Computed values

compound; symmetry; method; C_abs/V of a small sphere in water (400–700 nm) [μm²/μm³]; C_abs/V of a small sphere in water (700–1350 nm) [μm²/μm³]
NiZnGe; P4/nmm; r2SCAN meta-GGA; 17; 7.2